Calculated properties

crystal & space group & method & result \\
\hline
ThBaO3 & #161 & DFT (r2SCAN) & volume of the conventional unit cell (hexagonal axes) 552.3 Å³; number of atoms in the cell 30 \\
Mo5W2Nb & #139 & TM & volume of the conventional unit cell (Z = 2) 254.0 Å³ \\
V5C2 & C2/c & DFT (r2SCAN) & volume of the conventional unit cell 296.0 Å³; number of formula units Z 4 \\
Al5Mn8Ta3 & #221 & DFT (r2SCAN) & volume of the conventional unit cell (Z = 1) 232.6 Å³; volume per atom 14.54 Å³ \\
NaV(SO4)F2 & P21/c & r2SCAN+U & volume of the conventional unit cell 428.4 Å³; number of atoms in the cell 36 \\
AuIn3As4 & #121 & r2SCAN+SOC & volume of the conventional unit cell (Z = 2) 438.1 Å³ \\
C10H9F3N2O & P21 & r2SCAN+rVV10 & volume of the conventional unit cell (50 atoms) 463.5 Å³ \\
ZrBa3O5 & #194 & DFT (r2SCAN) & volume of the conventional unit cell 338.2 Å³; number of formula units Z 2 \\